Calculated properties

1. A15 V3Pt (Pm-3n, No. 223): PBEsol+DMFT electronic heat capacity coefficient γ 21.612 mJ/(mol K²)
2. Pt2CoNi4Al7 (Pm): PBEsol+DMFT electronic heat capacity coefficient γ 19.70 mJ/(mol K²)
3. Sr2CuO3 (Immm): PBEsol+DMFT electronic heat capacity coefficient γ 2.772 mJ/(mol K²)
4. SrFe2P2 (I4/mmm): PBEsol+DMFT electronic heat capacity coefficient γ 7.135 mJ/(mol K²); vs lab value: Sommerfeld coefficient 11.6 mJ/(mol K²) (heat capacity)